Ac3WO7 in Cmcm
functional: r2SCAN+U
heat of formation: -3.30 eV per atom